zincblende CdTe, neutral V(Te), Te-rich
functional: r2SCAN+rVV10
formation energy: 2.9 eV

NbPt₆Ga (P4/mmm), neutral V(Ga), relative to the pure elements, supercell of 32 atoms
functional: DFT-r2SCAN
formation energy: 1.7 eV

MgCd₂Zn₃Se₆ (P3m1), neutral V(Cd) (site 2 of 2), relative to the pure elements, supercell of 36 atoms
functional: rMS-RPBEl
remark: doubtful: it includes the strain energy of another functional's geometry
formation energy: 3.0 eV

LaCoC (P4₂/mmc), neutral Hᵢ, relative to the pure elements, supercell of 24 atoms
functional: BEEF-vdW
remark: doubtful: it includes the strain energy of another functional's geometry
formation energy: -0.3 eV

PtGeS2Se (C2/m), neutral S vacancy (2-fold site), 30-atom cell, from the pure elements
functional: PET-OMat-S (machine-learned potential)
remark: doubtful: it includes the strain energy of another functional's geometry
formation energy: 1.5 eV

Hf3TiSe6Te2 (P2/m), neutral Se vacancy (next to 2 Hf and 1 Ti), 24-atom cell, from the pure elements
functional: rVV10
formation energy: 3.3 eV

Sr₂Rh₄PdSb₃ (P4̄m2), neutral V(Sr), relative to the pure elements, supercell of 30 atoms
functional: DFT-r2SCAN
formation energy: 3.6 eV

DyAgPb (P6₃mc), neutral V(Ag), Ag-rich
functional: DFT-r2SCAN
formation energy: 0.5 eV